Simulation summary

| Compound | Symmetry | Theory | V/N [Å3/atom] |
|---|---|---|---|
| WMoSi3C5 | R3m | PBEsol | 11.3 |